Computed values

## Mo₂Ni intermetallic (space group I4/mcm, No. 140)
EAM (force field) results
lowest optical-branch frequency at the BZ center (negative for an imaginary mode): 152.0 1/cm

## Bi₃SbS₄Br₄ (space group P1, No. 1), +2.4% equibiaxial strain in (100), other strain components zero
r2SCAN+D3(BJ) results
lowest optical-branch frequency at the BZ center (negative for an imaginary mode): 36.31 1/cm

## VMoSi₃Ge (space group Cm, No. 8), +4.5% isotropic strain within the (100) plane
DFT (PBEsol) results
lowest optical-branch frequency at the BZ center (negative for an imaginary mode): 154.1 1/cm

## K₂Te (dipotassium telluride) (space group Cmcm, No. 63)
DFT (PBEsol) results
lowest optical-branch frequency at the BZ center (negative for an imaginary mode): -61.46 1/cm

## yttrium scandium indium nitride (YScIn₂N₄) (space group P4mm, No. 99), -2% isotropic strain within the (001) plane
r2SCAN meta-GGA results
lowest optical-branch frequency at the BZ center (negative for an imaginary mode): 109.4 1/cm

## Co2AlSi2 (space group P-3m1)
DFT (PBEsol) results
lowest optical-branch frequency at the BZ center (negative for an imaginary mode): 215.7 1/cm

## CaGdSeS (space group P4mm, No. 99)
DFT (PBEsol) results
remark: not the ground state
lowest optical-branch frequency at the BZ center (negative for an imaginary mode): 51.71 1/cm

## Mg2B (space group P-3m1)
PET-OMat-S (machine-learned potential) results
lowest optical-branch frequency at the BZ center (negative for an imaginary mode): 78.19 1/cm

## magnesium beryllium zinc sulfide (MgBeZn₂S₄) (space group R3m, No. 160)
PET-OMat-S (machine-learned potential) results
lowest optical-branch frequency at the BZ center (negative for an imaginary mode): 58.31 1/cm
isotropic average of the lattice thermal conductivity tensor at room temperature: 8.825 W m-1 K-1
lattice thermal conductivity perpendicular to the c axis at room temperature: 10.57 W m-1 K-1
c-axis phonon thermal conductivity κ_ph at room temperature: 5.335 W m-1 K-1
isotopically pure lattice thermal conductivity κ_pure at room temperature, averaged over x, y and z: 9.202 W m-1 K-1

## cobalt platinum silicide (CoPt₃Si₈) (space group Pm3̄m, No. 221)
vdW-DF2 results
lowest optical-branch frequency at the BZ center (negative for an imaginary mode): 83.98 1/cm

## Rb₂MgSiTe₄ (space group I4̄2m, No. 121)
MACE-MPA-0 (machine-learned potential) results
lowest optical-branch frequency at the BZ center (negative for an imaginary mode): 15.44 1/cm

## sodium bismuth selenide (NaBiSe₂) (space group R3̄m, No. 166), using the NaErSe₂ cell parameters
r2SCAN meta-GGA results
lowest optical-branch frequency at the BZ center (negative for an imaginary mode): 78.15 1/cm

## Al₂TeSe₄ (space group I4/m, No. 87)
SOGGA results
lowest optical-branch frequency at the BZ center (negative for an imaginary mode): 93.42 1/cm
mean high-frequency relative permittivity: 10.26
long-wavelength refractive index n_∞ averaged over polarisation directions: 3.203
birefringence Δn (n_e − n_o): -0.721

## Ni₃N (trinickel nitride) (space group P6₃22, No. 182)
DFT (PBEsol) results
lowest optical-branch frequency at the BZ center (negative for an imaginary mode): 150.2 1/cm

## Hg₄Zn₂S₃Se₃ (space group P3m1, No. 156)
Stillinger-Weber (force field) results
lowest optical-branch frequency at the BZ center (negative for an imaginary mode): 27.02 1/cm

## ZrAuIn (space group F-43m)
r2SCAN meta-GGA results
lowest optical-branch frequency at the BZ center (negative for an imaginary mode): 153.6 1/cm